Computed values

| Crystal | Symmetry | System | Method | Remark | Result | observed |
|---|---|---|---|---|---|---|
| Ru₅Rh | Cmmm, orthorhombic | - | r2SCAN+SOC | - | atomic volume 14 Å³/atom | - |
| GaInNa₂F₆ | R3, rhombohedral | - | r2SCAN meta-GGA | - | electron band mass 0.80 m_0 | - |
| TiBiAsO₅ | P1̄, triclinic | - | r2SCAN+rVV10 | - | hull distance 73 meV/atom; E_coh 5.16 eV atom⁻¹; ρ 6.14 g/cm³; spin-orbit-corrected formation energy per atom -2.011 eV atom⁻¹ | - |
| HfZrV2Ge2 | I4mm | - | r2SCAN meta-GGA | - | N(E) within ~0.2 eV of EF 0.479 states/eV per atom | - |
| rock-salt CaSe | Fm-3m | - | PET-OMATPES (a learned potential that was trained on r2SCAN), at its own relaxed structure and not DFT's | - | atomic volume 26 Å³/atom | - |
| paraelectric hexagonal MnYO₃(101̄0) slab | - | MnO₂ termination above Y₂O₂ | r2SCAN+U | - | filled surface-state position with respect to the VB maximum 0.28 eV; E_CBM − ESS (lowest unoccupied surface state) 0.10 eV; isotropic surface stress f (tensile positive) 0.7 N/m | - |
| UYRb₂Te₄ | P2/m, monoclinic | - | r2SCAN+rVV10 | - | absolute value of the spin moment μS at the U site (SOC included) 2.69 μ_B | - |
| Ba3PuSe7 | Imm2 | - | r2SCAN+rVV10 | - | hole effective mass along the b axis 0.61 m_0; hole effective mass along the a axis 1.8 m_0; hole effective mass along the c axis 3.6 m_0 | - |
| SiC | P3m1, trigonal | B_C, 1b site at fractional coordinates 1/3, 2/3, 0.35, optimal growth conditions for forming this defect | r2SCAN with HSE06 band edges | further charges may be stable | midgap formation energy 1.60 eV | - |
| amorphous CoB (atomic ratio Co:B = 78:22) | - | - | r2SCAN meta-GGA | a learned potential made the glass | harmonic cV at 500 K 0.485 J g⁻¹ K⁻¹; harmonic cV at 600 K 0.494 J g⁻¹ K⁻¹ | - |
| V₂SiTe₄ | P2₁/c, monoclinic | - | r2SCAN+rVV10 | - | Vzz at the Si nucleus -5.22 ×10²¹ V/m²; EFG asymmetry (Si) 0.57 | - |
| MgS | F-43m | Mn on Mg's site | r2SCAN with HSE06 band edges | - | ZPL of the conduction-band-to-defect transition (initial charge state +1) 3.81 eV; relaxation energy for electron capture in charge state +1 0.55 eV; avg. phonon energy (e⁻ capture at q = +1) 40 meV; Eem (radiative e⁻ capture, initial charge +1) 3.26 eV | - |
| beta-cristobalite SiO2 | I-42d | - | r2SCAN meta-GGA | - | electron band mass 0.55 m_0 | SiO2 (amorphous): electron mass = 0.5 m_e (film, tunnelling effective mass, thermally grown thin oxide, Fowler-Nordheim tunnelling) |
| cristobalite-like GeSe2 | I-42d | Ge on Se's site, in the growth that favours it most | r2SCAN+rVV10 with HSE06 band edges | further charges may be stable | defect formation energy at the valence band maximum (q = +2) 0.29 eV; defect formation energy at the valence band maximum (q = +1) 1.14 eV; defect formation energy at the valence band maximum (q = 0) 1.27 eV; defect formation energy at the valence band maximum (q = -1) 2.87 eV; defect formation energy at the valence band maximum (q = -2) 4.41 eV | - |
| InCuRbBr₆ | P1, triclinic | - | r2SCAN+U+rVV10 | - | calculated Eg^dir 1.06 eV | - |
| filled skutterudite Fe₄ThP₁₂ | - | - | r2SCAN+SOC | The undoped crystal's own electrons and holes change the coefficient by 10 μV/K or more up to 10¹⁸ per cm³ at 900 K, and the second set's often at heavier doping and lower temperature too. Those values hang on the gap, and on giving electrons and holes the same relaxation time. r2SCAN usually makes a gap too narrow. HSE06 gives these bands a gap of 1.05 eV | equilibrium electron-hole pair density of the undoped crystal at 600 K 5.4e+16 per cm³; equilibrium electron-hole pair density of the undoped crystal at 900 K 1.3e+18 per cm³ | - |